Computed values

We ran r2SCAN meta-GGA on Ag3AuIn3O8 (space group P-1) and found that its mean atomic spin moment of gold including its induced spin density is 1 Bohr magnetons.
When o-thulium manganite is calculated with r2SCAN+U, the mean atomic spin moment of manganese including its induced spin density is 4 Bohr magnetons.
We ran r2SCAN meta-GGA on TlGdMo2O8 (space group P-3m1) and found that its mean atomic spin moment of gadolinium including its induced spin density is 7 Bohr magnetons.
We ran r2SCAN meta-GGA on Zn4MnSe4S (space group Imm2) and found that its mean atomic spin moment of manganese including its induced spin density is 4.94 Bohr magnetons.
When Sr3NiRu2O9 (space group P-3m1) is calculated with r2SCAN meta-GGA, the mean atomic spin moment of nickel including its induced spin density is 1.91 Bohr magnetons and the mean atomic spin moment of ruthenium including its induced spin density is 2.79 Bohr magnetons.
When Ga2CrMoO6 (space group C2/c) is calculated with r2SCAN+U, the mean atomic spin moment of chromium including its induced spin density is 3 Bohr magnetons and the mean atomic spin moment of molybdenum including its induced spin density is 3 Bohr magnetons.
We ran r2SCAN meta-GGA on YFeSn3 (space group Amm2) and found that its mean atomic spin moment of iron including its induced spin density is 2.53 Bohr magnetons.
We ran r2SCAN+U+rVV10 on MnTiF6·6H2O (space group R-3) and found that its mean atomic spin moment of manganese including its induced spin density is 5 Bohr magnetons.
When AcCrO4 (space group I41/amd) is calculated with r2SCAN+U, the mean atomic spin moment of chromium including its induced spin density is 1 Bohr magnetons.
We ran r2SCAN+U on KFeAsF6 (space group C2) and found that its mean atomic spin moment of iron including its induced spin density is 4 Bohr magnetons.
We ran r2SCAN meta-GGA on SrLaCrO4 (space group I4mm) and found that its mean atomic spin moment of chromium including its induced spin density is 2.92 Bohr magnetons.
When BaEuMgAs2 (space group Cmc21) is calculated with r2SCAN+U, the mean atomic spin moment of europium including its induced spin density is 6.97 Bohr magnetons.
We ran r2SCAN+rVV10 on Gd2CdS4 (space group Fd-3m) and found that its mean atomic spin moment of gadolinium including its induced spin density is 7 Bohr magnetons.
We ran r2SCAN meta-GGA on Cs4Fe2O5 (space group C2/c) and found that its mean atomic spin moment of iron including its induced spin density is 4.74 Bohr magnetons.
We ran r2SCAN meta-GGA on VCoP2 (space group Pmc21) (remark: With all its spins parallel, the crystal lies 3.1 meV per spin above this order in r2SCAN, which is far less than in the model. So its spins don't follow the model, and none of these values can be relied on) and found that its mean atomic spin moment of vanadium including its induced spin density is 0.29 Bohr magnetons.
When Sc2CrF8 (space group C2/m) is calculated with r2SCAN+U, the mean atomic spin moment of chromium including its induced spin density is 4 Bohr magnetons.